Simulation summary

| compound | space group | functional | ε′(633 nm) | imaginary part of the dielectric function at 633 nm |
|---|---|---|---|---|
| cubic MoCrFe4 | F-43m, cubic | DFT (r2SCAN) | 0.97 | 39 |
| orthorhombic TbCd3 | Cmcm, orthorhombic | DFT (r2SCAN) | -7.7 | 15 |
| tetragonal Mg2Rh5SnSi2 | P4/mbm, tetragonal | DFT (r2SCAN) | -2.1 | 16 |
| Rh3Zn2Sn | P-3m1 | DFT (r2SCAN) | 2.7 | 19 |